crystal  space group  system  theory  remark  work function [eV]  measured
GaIn4Zn  I422  (101) slab, half a plane of In termination above Ga  r²SCAN  -  4.13  -
Ti6CN2O3  C2/m  (100) surface, 6.4 Å film  r²SCAN+D3(BJ)-ATM  -  2.32  -
B2Cr  R-3m  (11-20) slab, 5.8 Å slab  r²SCAN  doubtful  5.15  B2Cr (P6/mmm): work function = 3.2 eV (298 K)
CaGe  Cmcm  (010) slab  PBEsol  -  2.21  -